When HoCuS2 in Pnma is calculated with r2SCAN, the heat capacity at constant volume (50 K) is 32.0 J/(mol K), the heat capacity at constant volume (100 K) is 60.8 J/(mol K), the heat capacity at constant volume (200 K) is 85.2 J/(mol K), the heat capacity at constant volume (298 K) is 92.8 J/(mol K), the heat capacity at constant volume (600 K) is 98.0 J/(mol K) and the heat capacity at constant volume (1000 K) is 99.2 J/(mol K).

We ran r2SCAN on Mn₃Ga₂Al in Cmmm, no. 65 and found that its distance to the convex hull is 0.0 meV atom⁻¹, its E_coh per atom is 3.43 eV/atom, its density of states at the Fermi level is 0.34 per eV per atom, its unrenormalised electronic heat capacity coefficient is 4.74 mJ/(mol K²) and its ρ is 6.54 g/cm^3.

We ran r2SCAN+U on CaFeGaO₄ in Cmcm, no. 63 and found that its entropy of lattice vibrations at 50 K is 7.7 J/(mol K), its entropy of lattice vibrations at 100 K is 31.5 J/(mol K), its entropy of lattice vibrations at 200 K is 86.8 J/(mol K), its entropy of lattice vibrations at 298 K is 135.1 J/(mol K), its entropy of lattice vibrations at 600 K is 240.1 J/(mol K) and its entropy of lattice vibrations at 1000 K is 324.8 J/(mol K).

When Mg₂AuRh in Fm-3m, no. 225 (in the unit cell of Mg₂AuAg) is calculated with PBEsol+DMFT, the Sommerfeld coefficient γ is 5.964 mJ/(mol K²).

We ran r2SCAN on BiRuTe in P2₁/c, no. 14 and found that its entropy of lattice vibrations at 50 K is 12.0 J/(mol K), its entropy of lattice vibrations at 100 K is 39.0 J/(mol K), its entropy of lattice vibrations at 200 K is 81.0 J/(mol K), its entropy of lattice vibrations at 298 K is 108.9 J/(mol K), its entropy of lattice vibrations at 600 K is 159.9 J/(mol K) and its entropy of lattice vibrations at 1000 K is 197.7 J/(mol K).

When PdCo₂AuIn₆ in Pm, no. 6 is calculated with PBEsol+DMFT, the Sommerfeld coefficient γ is 15.23 mJ/(mol K²).

We ran r2SCAN on Fr₂CdZn₃F₁₂ in R-3m, no. 166 and found that its distance to the convex hull is 0.0 meV atom⁻¹, its density of states at the Fermi level is 0.23 per eV per atom, its unrenormalised electronic heat capacity coefficient is 9.7 mJ/(mol K²), its ρ is 5.57 g/cm^3 and its ΔEf with SOC is -2.428 eV/atom.

We ran r2SCAN on Sc₂CoPd in P4/mmm, no. 123 and found that its distance to the convex hull is 0.0 meV atom⁻¹, its E_coh per atom is 4.86 eV/atom, its density of states at the Fermi level is 0.41 per eV per atom, its unrenormalised electronic heat capacity coefficient is 3.84 mJ/(mol K²) and its ρ is 6.33 g/cm^3.

When ordered ScHf₀.₅Zr₂.₅ in I4mm, no. 107 is calculated with r2SCAN, the distance to the convex hull is 101 meV atom⁻¹, the E_coh per atom is 5.28 eV/atom, the density of states at the Fermi level is 1.06 per eV per atom, the unrenormalised electronic heat capacity coefficient is 10.00 mJ/(mol K²), the ρ is 6.40 g/cm^3 and the ΔEf with SOC is 0.080 eV/atom.

When SrCaNi₄Ge₂ in P-6m2, no. 187 is calculated with r2SCAN, the distance to the convex hull is 4 meV atom⁻¹, the E_coh per atom is 4.21 eV/atom, the density of states at the Fermi level is 0.55 per eV per atom, the unrenormalised electronic heat capacity coefficient is 10.48 mJ/(mol K²) and the ρ is 5.78 g/cm^3.

We ran r2SCAN on La₄Ru₂Sn in Cc, no. 9 and found that its distance to the convex hull is 71 meV atom⁻¹, its E_coh per atom is 4.96 eV/atom, its density of states at the Fermi level is 0.32 per eV per atom, its unrenormalised electronic heat capacity coefficient is 5.39 mJ/(mol K²), its ρ is 7.33 g/cm^3 and its ΔEf with SOC is -0.448 eV/atom.

When TiMnPtGa in F-43m, no. 216 is calculated with r2SCAN, the distance to the convex hull is 120 meV atom⁻¹, the E_coh per atom is 4.69 eV/atom, the density of states at the Fermi level is 0.69 per eV per atom, the unrenormalised electronic heat capacity coefficient is 6.52 mJ/(mol K²), the ρ is 10.38 g/cm^3 and the ΔEf with SOC is -0.579 eV/atom.

We ran r2SCAN+rVV10 on VMo₃Se₈ in P-6m2, no. 187 and found that its entropy of lattice vibrations at 50 K is 28 J/(mol K), its entropy of lattice vibrations at 100 K is 102 J/(mol K), its entropy of lattice vibrations at 200 K is 246 J/(mol K), its entropy of lattice vibrations at 298 K is 352 J/(mol K), its entropy of lattice vibrations at 600 K is 551 J/(mol K) and its entropy of lattice vibrations at 1000 K is 702 J/(mol K).

We ran r2SCAN on Zr₄N in Cmce, no. 64 and found that its heat capacity at constant volume (50 K) is 26.0 J/(mol K), its heat capacity at constant volume (100 K) is 66.5 J/(mol K), its heat capacity at constant volume (200 K) is 98.5 J/(mol K), its heat capacity at constant volume (298 K) is 110.5 J/(mol K), its heat capacity at constant volume (600 K) is 120.5 J/(mol K) and its heat capacity at constant volume (1000 K) is 123.0 J/(mol K).

We ran r2SCAN on Ag₃MnCr₂Se₆ in C2/m, no. 12 and found that its distance to the convex hull is 45 meV atom⁻¹, its E_coh per atom is 3.37 eV/atom, its density of states at the Fermi level is 0.26 per eV per atom, its unrenormalised electronic heat capacity coefficient is 7.3 mJ/(mol K²) and its ρ is 6.63 g/cm^3.

When WRh₃ in P6₃/mmc, no. 194 is calculated with PBEsol+DMFT, the Sommerfeld coefficient γ is 7.688 mJ/(mol K²).